Calculated properties

r2SCAN predicts that Co1 O5 Sb1 Sr1 in P2₁/c has a net magnetization of 0.00 Bohr magnetons per atom.